When Gd [Fm-3m] is calculated with DFT (r2SCAN), the absorption of a small sphere in water (400 to 700 nm) is 19 μm²/μm³ and the absorption of a small sphere in water (700 to 1350 nm) is 6.8 μm²/μm³.